First-principles data

GGA-PBEsol predicts that Ti2MoNi in #123 has an entropy at 298.15 K of 122.44 J/(mol K).
r²SCAN gives ScHf3Zr2 in #189 an energy above hull (E_hull) of 13 meV atom⁻¹, an atomization energy per atom of 5.75 eV/atom, a DOS at the Fermi level of 0.61 per eV per atom, a band-structure Sommerfeld coefficient γ_band of 8.64 mJ/(mol K²), a density of 9.21 g/cm³ and a SOC-corrected formation energy of -0.008 eV/atom.
r²SCAN predicts that Y7Rh2Pd2 in #44 has an energy above hull (E_hull) of 49 meV atom⁻¹, an atomization energy per atom of 5.02 eV/atom, a DOS at the Fermi level of 0.79 per eV per atom, a band-structure Sommerfeld coefficient γ_band of 20.5 mJ/(mol K²) and a density of 6.28 g/cm³.
PBEsol+DMFT predicts that Pt7Ni in #225 has a Sommerfeld coefficient of 27.976 mJ/(mol K²).
PBEsol+DMFT gives Co4PdNi in #38 a Sommerfeld coefficient of 115.86 mJ/(mol K²).
r2SCAN+rVV10 predicts that GdThTe4 in Imm2 has an energy above hull (E_hull) of 0.0 meV atom⁻¹, an atomization energy per atom of 4.89 eV/atom, a DOS at the Fermi level of 0.18 per eV per atom, a band-structure Sommerfeld coefficient γ_band of 2.52 mJ/(mol K²), a density of 7.87 g/cm³ and a SOC-corrected formation energy of -1.440 eV/atom.
r2SCAN, harmonic, at constant volume predicts that SrLa2Mn6Ge6 in #139 has a harmonic phonon specific heat Cph at 298 K using the r2SCAN functional of 356 J/(mol K).
r2SCAN+rVV10, harmonic, at constant volume predicts that BiClF2 in #11 has a harmonic phonon specific heat Cph at 298 K using the r2SCAN functional of 91.6 J/(mol K).
r²SCAN predicts that Ni2CoGe in I4/mmm has an energy above hull (E_hull) of 75 meV atom⁻¹, an atomization energy per atom of 4.60 eV/atom, a DOS at the Fermi level of 0.72 per eV per atom, a band-structure Sommerfeld coefficient γ_band of 6.84 mJ/(mol K²) and a density of 9.20 g/cm³.
r²SCAN gives CePdGa3 in #63 an energy above hull (E_hull) of 0.0 meV atom⁻¹, an atomization energy per atom of 4.09 eV/atom, a DOS at the Fermi level of 0.44 per eV per atom, a band-structure Sommerfeld coefficient γ_band of 5.25 mJ/(mol K²) and a density of 7.83 g/cm³.
r²SCAN predicts that TaIrSi in #62 has an energy above hull (E_hull) of 0.0 meV atom⁻¹, an atomization energy per atom of 7.46 eV/atom, a DOS at the Fermi level of 0.17 per eV per atom, a band-structure Sommerfeld coefficient γ_band of 1.20 mJ/(mol K²), a density of 15.14 g/cm³ and a SOC-corrected formation energy of -0.871 eV/atom.
PBEsol+DMFT predicts that L12 TaCo3 in Pm-3m has a Sommerfeld coefficient of 11.164 mJ/(mol K²).
PBEsol+DMFT gives a (110) thin film of CoV (thickness ~10 Å, Ru replacing the outermost Co atoms) a Sommerfeld coefficient of 19.846 mJ/(mol K²).
r2SCAN+rVV10 gives monoclinic cesium trichlorostannate (CsSnCl3) a heat capacity Cv at 50 K of 66.5 J/(mol K), a heat capacity Cv at 100 K of 98.5 J/(mol K), a heat capacity Cv at 200 K of 116.0 J/(mol K), a heat capacity Cv at 298 K of 120.5 J/(mol K), a heat capacity Cv at 600 K of 123.5 J/(mol K) and a heat capacity Cv at 1000 K of 124.5 J/(mol K).
r²SCAN predicts that PtCu4Au in #71 has an energy above hull (E_hull) of 75 meV atom⁻¹, an atomization energy per atom of 4.16 eV/atom, a DOS at the Fermi level of 0.34 per eV per atom, a band-structure Sommerfeld coefficient γ_band of 4.86 mJ/(mol K²), a density of 13.46 g/cm³ and a SOC-corrected formation energy of -0.050 eV/atom.
r²SCAN gives Co2Ni5Pt in #55 an energy above hull (E_hull) of 31 meV atom⁻¹, an atomization energy per atom of 4.83 eV/atom, a DOS at the Fermi level of 1.00 per eV per atom, a band-structure Sommerfeld coefficient γ_band of 18.80 mJ/(mol K²), a density of 11.12 g/cm³ and a SOC-corrected formation energy of -0.027 eV/atom.